{"compound": "SrBaSi", "space_group": "Pnma", "system": "(100) face, 8.4 Å slab", "method": "HSE06", "computed lowest direct bandgap [eV]": 0.401}
{"compound": "NaKSO4", "space_group": "P3m1", "system": "holes", "method": "r2SCAN+SOC", "remark": "The holes are so heavy that they may hop rather than move in bands, which the calculation assumes", "thermoelectric power (TEP) at 900 K with doping of 1e+18 per cubic centimetre [μV K⁻¹]": 893, "thermoelectric power (TEP) at 900 K with doping of 1e+19 per cubic centimetre [μV K⁻¹]": 695, "thermoelectric power (TEP) at 900 K with doping of 1e+20 per cubic centimetre [μV K⁻¹]": 496, "thermoelectric power (TEP) at 900 K with doping of 1e+21 per cubic centimetre [μV K⁻¹]": 298}
{"compound": "GaInCdSe2Te2", "space_group": "C2", "system": "pressure: 4 GPa", "method": "r2SCAN+SOC", "V/N [A^3/atom]": 28.4}
{"compound": "Rb2MgGeTe4", "space_group": "I-42m", "method": "r2SCAN", "remark": "without LO-TO splitting", "highest Γ-point phonon frequency [1/cm]": 265}
{"compound": "CaSr2Br6", "space_group": "P4_2/mnm", "method": "r2SCAN+rVV10", "Ca quadrupolar coupling constant CQ (absolute value) [MHz]": 0.564, "highest Ca NQR frequency [MHz]": 0.118}
{"compound": "SnNI", "space_group": "P4/nmm", "method": "optB88-vdW", "V/N [A^3/atom]": 24.4}
{"compound": "2H-MoSeS", "space_group": "P63mc", "method": "r2SCAN", "temperature coefficient of the valence band edge at 300 K (fixed lattice) [meV/K]": 0.00, "zero-point shift ΔE_VBM without lattice expansion [meV]": 4, "fixed-lattice ΔE_VBM(300 K) [meV]": 3}
{"compound": "Ni3CoFe2", "space_group": "Cmmm", "system": "C_i[0], 36-site supercell, all Δμ = 0 relative to the elemental phases", "method": "HSE06", "remark": "doubtful: it includes the strain energy of another functional's geometry", "ΔEf [eV]": 2.20}
{"compound": "a-In0.15Te0.08Se0.77", "method": "r2SCAN+rVV10", "remark": "a learned potential made the glass", "mass density (ρ) [g/cc]": 4.872, "E [GPa]": 18.667, "average number of nearest neighbors per atom": 2.640, "mean bond distance [angstrom]": 2.566, "per-atom formation energy [eV per atom]": -0.139}
{"compound": "AlCuCaGe2", "space_group": "I-4m2", "method": "r2SCAN", "400–700 nm absorption cross section per volume of a sphere in water in the small-particle limit [μm²/μm³]": 9.0, "700–1350 nm absorption cross section per volume of a sphere in water in the small-particle limit [μm²/μm³]": 6.4}
{"compound": "MgBi2O4", "space_group": "C2/m", "method": "G0W0 with spin-orbit coupling", "computed VBM–CBM gap [eV]": 3.51}
{"compound": "antimony selenoiodide (SbSeI)", "space_group": "Pnma", "system": "electrons", "method": "HSE06+SOC", "thermoelectric power (TEP) at 300 K with doping of 1e+18 per cubic centimetre [μV K⁻¹]": -501, "thermoelectric power (TEP) at 300 K with doping of 1e+19 per cubic centimetre [μV K⁻¹]": -304, "thermoelectric power (TEP) at 300 K with doping of 1e+20 per cubic centimetre [μV K⁻¹]": -127, "thermoelectric power (TEP) at 300 K with doping of 1e+21 per cubic centimetre [μV K⁻¹]": -18}